{"formula": "rhombohedral As4Te3", "sg": "R-3m", "xc": "r2SCAN+rVV10", "remark": "metallic, and in good metals electrons carry most of the heat", "longitudinal sound velocity vL [km s⁻¹]": 3.36, "shear wave velocity [km s⁻¹]": 1.90, "average sound velocity [km s⁻¹]": 2.11, "θD [K]": 212, "minimum lattice contribution to the thermal conductivity [W/m·K]": 0.45}